DFT results

At the vdW-DF2 level, PbTa2O6 (C2/m) shows a ΔH_f of -2.89 eV atom⁻¹.